DFT results

CuInV₄S₈ [No. 119] by r²SCAN => cell volume 514.9 Å³, number of formula units Z 2, volume per atom 18.39 Å³
Al₄PAs₂Sb [No. 25] by GFN1-xTB (tight binding) => cell volume 178.1 Å³, number of formula units Z 1, volume per atom 22.26 Å³